aluminogermanate sodalite Al3Na4Ge3O12Br; r²SCAN; peak center of the strongest Raman line 456 1/cm; percentage of the total Raman spectral area in the strongest line 49; Raman efficiency of the strongest peak 44 ×10⁻⁹ per cm per sr; total Raman scattering efficiency 90 ×10⁻⁹ per cm per sr; orientationally averaged clamped-ion permittivity 2.38
monoclinic Fe2Mo2O7(SeO3)2·H2O (C2/c, #15); r2SCAN+U; electron effective mass m* 30.00 m0
Y2IrAuIn4 (Amm2); r²SCAN; intraband plasma frequency 3.63 eV; rms Fermi velocity ⟨v_F²⟩^(1/2) 5.72 ×10⁵ m/s; ρ_0λ product 22.7 ×10⁻¹⁶ Ω m²; lowest plasma frequency ω_p 2.69 eV; ħω_p (max) 4.52 eV; product of resistivity and electron mean free path along the most favourable axis 14.7 ×10⁻¹⁶ Ω m²
monoclinic Sr6Se5S (C2/m, #12), evaluated at temperature T = 300 K; r2SCAN+rVV10; median mean free path of heat-carrying phonons 41 nm; median group velocity v_g of the heat carriers 2.2 km s⁻¹; median τ_ph (heat carriers) 18 ps
trigonal In2NAs (P3m1, #156); GGA-PBEsol; ΔE_f 0.18 eV/atom
monoclinic Ga2Sr2SiO7 (P2_1, #4); r²SCAN; average on-site force constant of Sr 112 N/m; average on-site force constant of Ga 391 N/m; average on-site force constant of Si 738 N/m; average on-site force constant of O 264 N/m
cubic Ga2V3C (P4_132, #213); r²SCAN; ΔE_f -0.46 eV/atom
hexagonal PdNbGe (P6_3/mmc, #194); SevenNet-0 (machine-learned potential); average volume per atom 15.9 Å^3/atom
orthorhombic AlFeSc (Amm2, #38); r²SCAN (remark: metallic, and in good metals electrons carry most of the heat); Pugh ratio (K/G) 1.48; speed of longitudinal sound waves 6.69 km s⁻¹; shear sound velocity 3.99 km s⁻¹; mean sound velocity v_m 4.42 km s⁻¹; Debye temperature θ_D 520 K; glass limit of κ_lat 1.3 W m⁻¹ K⁻¹
triclinic Ag4SiGeS6 (P1, #1), -1% strain applied along the [100] axis; GGA-PBEsol; computed bandgap 0.75 eV
MgSi(BO3)2 (R-3), at 300 K; r²SCAN; force from third-order IFCs as % of that from second-order IFCs at classical thermal displacements 11; four-phonon percentage of the total scattering rate of heat-carrying phonons 4; percentage contribution of tunneling to thermal conductivity 1
triclinic C12H8Cl3NO2S (P-1, #2); r2SCAN+rVV10; stiffness coefficient c24 -0.6 GPa; stiffness coefficient c25 0.8 GPa; stiffness coefficient c26 -3.0 GPa; stiffness coefficient c34 1.4 GPa; stiffness coefficient c35 -3.4 GPa; stiffness coefficient c36 -1.3 GPa
orthorhombic WTe2I (Pmmn, #59); HSE; computed bandgap 0.00 eV
rhombohedral SnPb4Se3Te2 (R3m, #160); PET-OMAD-S (machine-learned potential); average volume per atom 29.9 Å^3/atom
ErSi/diamond(111) stack; r2SCAN with HSE06 band edges (remark: this method failed its lab check; 4f levels left out); φ_Bn 4.08 eV; φ_Bp 1.21 eV
trigonal AlIn2Pd2 (P-3m1, #164); r²SCAN; mean imaginary dielectric constant ε₂ due to interband transitions at wavelengths of 800 to 2500 nm 14